Simulation summary

r²SCAN+U gives Fe2P2O7 [P-1] a lowest optical vibration of 69 cm⁻¹. r2SCAN gives moganite (SiO2) [C2/c] a lowest optical vibration of 63 cm⁻¹ and a width of negative permittivity between 770 and 1250 cm⁻¹ of 108 cm⁻¹.